{"formula": "GaAlNSb", "sg": "Pmm2", "xc": "SevenNet-0 (machine-learned potential)", "remark": "doubtful: it relaxed to a cell whose proportions differ from the given one's by over 8%", "unit cell volume [Å³]": 75.41, "number of formula units Z": 1}
{"formula": "LaAcAs2", "sg": "R-3m", "xc": "r2SCAN+rVV10", "unit cell volume (hexagonal axes, 12 atoms) [Å³]": 374.4}
{"formula": "Cd4SnSe5", "sg": "I4/mmm", "xc": "r2SCAN", "unit cell volume (20 atoms) [Å³]": 475.3}
{"formula": "Fe2HgZn4", "sg": "P2/m", "xc": "PBE", "unit cell volume [Å³]": 215.3, "number of formula units Z": 2, "volume per atom [Å³]": 15.38}
{"formula": "zinc-blende SiGe", "xc": "PBEsol", "unit cell volume [Å³]": 171.6, "number of formula units Z": 4}
{"formula": "Au4CuIn2Sn", "sg": "Pmm2", "xc": "r2SCAN", "unit cell volume [Å³]": 159.8, "number of atoms in the cell": 8}
{"formula": "dipotassium tetraborate", "sg": "P-1", "xc": "vdW-DF3-opt2", "unit cell volume [Å³]": 614.6, "number of formula units Z": 4}
{"formula": "YCoSb2", "sg": "P4/nmm", "xc": "r2SCAN", "unit cell volume [Å³]": 178.0, "number of atoms in the cell": 8}
{"formula": "ordered GaP0.8As0.2", "sg": "R3m", "xc": "PBE", "unit cell volume (hexagonal axes, 30 atoms) [Å³]": 641.8}
{"formula": "SrAlSiP3", "sg": "P21", "xc": "PET-OMAD-S (machine-learned potential)", "unit cell volume (12 atoms) [Å³]": 276.7}
{"formula": "α-germanium(II) telluride", "xc": "LDA", "unit cell volume (hexagonal axes, 6 atoms) [Å³]": 156.3}
{"formula": "half-Heusler HfPtPb", "sg": "F-43m", "xc": "AM05", "unit cell volume [Å³]": 262.8, "number of atoms in the cell": 12, "volume per atom [Å³]": 21.90}
{"formula": "Y2Mn2Ni15", "sg": "R-3m", "xc": "r2SCAN", "unit cell volume (hexagonal axes, Z = 3) [Å³]": 717.1}
{"formula": "InAl6P6As", "sg": "R3m", "xc": "GFN1-xTB (tight binding)", "unit cell volume (hexagonal axes) [Å³]": 930.1, "number of formula units Z": 3}
{"formula": "TaNi2Se2S", "sg": "P21/m", "xc": "r2SCAN+rVV10", "unit cell volume [Å³]": 222.7, "number of formula units Z": 2, "volume per atom [Å³]": 18.56}
{"formula": "NbO-type molybdenum mononitride", "xc": "PBEsol", "unit cell volume (Z = 3) [Å³]": 67.70}